Formula, Method, Remark, Result
TiSi2 (001) [Fddd]/Cs2PbCl6 (111) [Fm-3m], r2SCAN+rVV10 with HSE06 band edges, this method failed a lab check: a barrier's change between two metals on one substrate, n-type Schottky barrier height -0.30 eV; p-type Schottky barrier height 2.72 eV
HfN on c-BN(001), r2SCAN with HSE06 band edges, this method failed its lab check, n-type Schottky barrier height 3.67 eV; p-type Schottky barrier height 2.11 eV
"α-FeSi2/Si (111) stack, with segregated Sb", r2SCAN with HSE06 band edges, this method failed its lab check, n-type Schottky barrier height 0.51 eV; p-type Schottky barrier height 0.61 eV
amorphous Hf0.9Nd0.1O1.95 gate dielectric on 4H-SiC, r2SCAN with hybrid band edges, a learned potential made the glass; this method failed a lab check: barrier for electrons; 4f levels left out, "conduction band offset (CBO, Hf0.9Nd0.1O1.95 minus 4H-SiC) 0.844 eV"
Fe(110) on SrMoO4(112) (scheelite structure), r2SCAN+rVV10 with HSE06 band edges, -, n-type Schottky barrier height 0.711 eV
amorphous Al0.7Nb0.3O1.8 gate dielectric on Ga2AsSb, r2SCAN with hybrid band edges, a learned potential made the glass; this method failed its lab check, "conduction band offset (CBO, Al0.7Nb0.3O1.8 minus Ga2AsSb) 1.776 eV; valence band offset (VBO, barrier for holes from Ga2AsSb into Al0.7Nb0.3O1.8) 3.812 eV"
amorphous Y0.8Mg0.2O1.4 gate dielectric on 4H-SiC, r2SCAN with hybrid band edges, a learned potential made the glass; this method failed a lab check: barrier for electrons, "conduction band offset (CBO, Y0.8Mg0.2O1.4 minus 4H-SiC) 0.187 eV"
Re (0001) [P6_3/mmc]/CaCrO4 (100) [I4_1/amd], r2SCAN+rVV10 with HSE06 band edges, this method failed a lab check: a barrier's change between two metals on one substrate, n-type Schottky barrier height 0.188 eV; p-type Schottky barrier height 3.37 eV
Pt2Ge (10-10) [P-62m]/BaAgP (10-10) [P6_3/mmc], r2SCAN+rVV10 with HSE06 band edges, this method failed a lab check: a barrier's change between two metals on one substrate, n-type Schottky barrier height 0.799 eV; p-type Schottky barrier height -0.0639 eV
RuO2 (110)/single-layer ZrS2, r2SCAN+rVV10 with HSE06 band edges, "this method failed a lab check: a barrier's change between two contacts, against spectra", n-type Schottky barrier height 0.541 eV; p-type Schottky barrier height 1.44 eV
ZrC/InGaP2 (001) stack, r2SCAN with HSE06 band edges, this method failed a lab check: a barrier's change between two contacts on one III–V crystal; this method failed a lab check: a barrier's change between two nitrides or other such compounds on Si or Ge, n-type Schottky barrier height 0.44 eV; p-type Schottky barrier height 1.30 eV
AgMg (110) on a SrO (110) substrate, r2SCAN+rVV10 with HSE06 band edges, -, n-type Schottky barrier height 1.30 eV